We ran HSE06 hybrid DFT on Na2TiO3 (C2/m, no. 12) and found that its ε_inf is 3.36, its lowest optical phonon frequency at Γ is 62 1/cm, its top of the phonon spectrum at Γ with the LO–TO correction applied is 871 1/cm, its zero-frequency birefringence is 6.73 and its lowest polar phonon frequency is 62 1/cm.
When K3AgCl4 (R3m) is calculated with r2SCAN meta-GGA, the ε_inf is 2.54.
When ZrO2 (phase not stated) is measured, the electronic permittivity is 4.8 (from refractive index squared). We ran r2SCAN meta-GGA on rutile-type zirconium oxide and found that its ε_inf is 4.67, its lowest optic-mode frequency ω_opt,min is 117 1/cm, its top of the phonon spectrum at Γ with the LO–TO correction applied is 779 1/cm, its largest principal refractive index is 2.25 and its largest principal value of Z*(Zr) is 6.40 e.
When double perovskite Ba2YSbO6 is calculated with r2SCAN meta-GGA, the ε_inf is 3.95, the lowest optical phonon frequency at Γ is 26 1/cm and the top of the phonon spectrum at Γ with the LO–TO correction applied is 760 1/cm.
We ran r2SCAN meta-GGA on caesium lanthanum sulfate (CsLa(SO4)2) (P2_1/c, no. 14) and found that its ε_inf is 2.65, its lowest optical phonon frequency at Γ is 39 1/cm and its top of the phonon spectrum at Γ with the LO–TO correction applied is 1204 1/cm.
We ran r2SCAN meta-GGA on CsInTe2 (I4/mcm, no. 140) and found that its ε_inf is 6.07.
When CaIrO3-type sodium magnesium trifluoride is calculated with r2SCAN meta-GGA, the ε_inf is 1.92, the lowest optic-mode frequency ω_opt,min is 110 1/cm, the top of the phonon spectrum at Γ with the LO–TO correction applied is 604 1/cm and the dielectric factor 1/ε∞ − 1/ε0 in the Fröhlich coupling is 0.355.
When anti-Ruddlesden–Popper Ba4As2O (I4/mmm) is calculated with r2SCAN meta-GGA, the ε_inf is 7.67.